Q: What does DFT (LDA) give for stannous selenide (space group P6₃/mmc)?
A: The unit cell volume (Z = 2) is 102.5 Å³.

Task: estimate the rev-vdW-DF2 result for MgMoN2 (space group P63/mmc).
Answer: cell volume 77.60 Å³ and number of atoms in the cell 8

Q: What does hybrid DFT (HSE06) give for LaNiAl₄Ge₂ (space group R3̄m)?
A: The unit-cell volume (hexagonal axes) is 467.0 Å³ and the number of atoms in the cell is 24.

Q: What does hybrid DFT (HSE06) give for MgZnSe2 (space group Cm)?
A: The volume of the conventional unit cell is 394.1 Å³ and the number of formula units Z is 4.

Q: What does DFT (r2SCAN) give for ZrCu₄Au (space group F4̄3m)?
A: The unit cell volume (Z = 4) is 331.2 Å³.

Q: What does rSCAN give for MgSn₃N₄ (space group Pm3̄m)?
A: The unit-cell volume is 101.1 Å³ and the number of formula units Z is 1.

Task: estimate the r²SCAN+U result for YCo₈O₄(PO₄)₃F₄ (space group P1).
Answer: cell volume 365.1 Å³, number of formula units Z 1 and volume per atom 11.41 Å³

Q: What does r²SCAN+rVV10 give for Sr₂SbS₂ (space group P4/nmm)?
A: The cell volume V is 283.4 Å³ and the number of atoms in the cell is 10.